First-principles data

CrFe2Co2B5 (space group P21/m) by r²SCAN → density 7.00 g/cm³, energy above competing phases 12 meV/atom, cohesive energy 5.62 eV/atom, states at Fermi level 0.33 per eV per atom
MnAlSi (space group Fdd2) by r²SCAN → density 4.93 g/cm³, cohesive energy 4.09 eV/atom
MoCr2Si6 (space group I4/mmm), no spin by GGA-PBE → density 5.43 g/cm³, cohesive energy 5.05 eV/atom, states at Fermi level 0.09 per eV per atom
Ta4V2Ni3Si3 (space group Pm) by r²SCAN → density 11.08 g/cm³, cohesive energy 6.27 eV/atom
Ca2Ni3F12 (space group R3) by r2SCAN+U → density 3.70 g/cm³, energy above competing phases 55 meV/atom
Mn6Ni16Si7 (space group Fm-3m) by r2SCAN+rVV10 → density 7.32 g/cm³, energy above competing phases -31 meV/atom, cohesive energy 5.11 eV/atom, states at Fermi level 0.60 per eV per atom
Zr2FeH3 (space group P63/mmc) by r²SCAN → density 5.81 g/cm³, cohesive energy 3.54 eV/atom, states at Fermi level 0.414 per eV per atom
BaU2O7 (barium diuranate) (space group I41/amd) by r2SCAN+rVV10 → density 8.00 g/cm³, energy above competing phases -20 meV/atom, cohesive energy 6.82 eV/atom
2H delafossite cuprous aluminate by r²SCAN → density 5.14 g/cm³, energy above competing phases -29 meV/atom, cohesive energy 5.58 eV/atom; vs observed: CuAlO2 (rhombohedral, R-3m): density 5.104 g/cm³ (X-ray)
GdPdAuIn (space group R-3m) by r²SCAN → density 11.57 g/cm³, cohesive energy 4.26 eV/atom, states at Fermi level 0.48 per eV per atom
MgSeS (space group Pmn21) by r2SCAN+rVV10 → density 3.56 g/cm³, energy above competing phases 115 meV/atom, cohesive energy 3.55 eV/atom
MnMoN2 (space group R3m) by r²SCAN → density 7.42 g/cm³, cohesive energy 5.25 eV/atom
Na3FeF6 (sodium hexafluoroferrate) (space group R-3) by r2SCAN+U → density 3.09 g/cm³
Cs3PdF5 (space group Pnma) by r2SCAN+rVV10 → density 4.63 g/cm³, energy above competing phases 22 meV/atom, cohesive energy 3.76 eV/atom
Ba2Hg3 (space group Immm) by r2SCAN+rVV10 → density 8.77 g/cm³, energy above competing phases 70 meV/atom, cohesive energy 1.87 eV/atom, states at Fermi level 0.71 per eV per atom
GaTaO4 (gallium tantalate) (space group Cmmm) by GGA-PBEsol → density 7.98 g/cm³
Sr2AlUO6 (space group Fm-3m) by r2SCAN+U → density 6.75 g/cm³
MgGa2Te4 (space group I-4) by r2SCAN+rVV10 → density 5.01 g/cm³, energy above competing phases -5 meV/atom, cohesive energy 3.13 eV/atom
CaGaSnH (space group P3m1) by r2SCAN+rVV10 → density 4.77 g/cm³, energy above competing phases 21 meV/atom, cohesive energy 3.25 eV/atom
W5FeB4 (space group P4/m) by GGA-PBE → density 15.22 g/cm³, energy above competing phases 43 meV/atom, cohesive energy 7.52 eV/atom, states at Fermi level 0.47 per eV per atom
AuGa (space group Pnma) by r²SCAN → density 12.48 g/cm³, cohesive energy 3.35 eV/atom, states at Fermi level 0.24 per eV per atom
chalcopyrite zinc tin arsenide (space group I-42d) by r²SCAN → density 5.48 g/cm³, energy above competing phases -93 meV/atom, cohesive energy 2.86 eV/atom; vs observed: density 5.53 g/cm³ (chalcopyrite, pycnometric)
ErVO4 (space group I41/amd) by r²SCAN → density 6.04 g/cm³, energy above competing phases -160 meV/atom
YZnPb (space group P63mc) by r²SCAN → density 8.50 g/cm³, cohesive energy 3.22 eV/atom, states at Fermi level 0.524 per eV per atom
NaEuIrH6 (space group F-43m) by r²SCAN → density 6.23 g/cm³, energy above competing phases -52 meV/atom, cohesive energy 3.35 eV/atom
BiCu2Pd4O8 (space group I4/mmm) by r²SCAN → density 6.82 g/cm³, energy above competing phases 34 meV/atom, cohesive energy 4.03 eV/atom
Ca3CuO2F4 (space group P4/mmm) by r²SCAN → density 3.82 g/cm³, energy above competing phases 9 meV/atom, cohesive energy 5.28 eV/atom
RbF2 (space group I4/mmm) by r²SCAN → density 3.55 g/cm³, energy above competing phases -43 meV/atom, cohesive energy 2.87 eV/atom
NaTlCl2 (space group R-3m) by r²SCAN → density 4.55 g/cm³, energy above competing phases 21 meV/atom, cohesive energy 3.06 eV/atom
V2Pd (space group P4/nmm) by GGA-PBEsol → density 8.54 g/cm³, states at Fermi level 0.85 per eV per atom
TmNi3IrB4 (space group Pmn21) by GGA-PBE → density 10.25 g/cm³, energy above competing phases 37 meV/atom, states at Fermi level 0.46 per eV per atom
LuTc2 (space group P63/mmc) by r²SCAN → density 11.65 g/cm³, cohesive energy 5.90 eV/atom, states at Fermi level 1.08 per eV per atom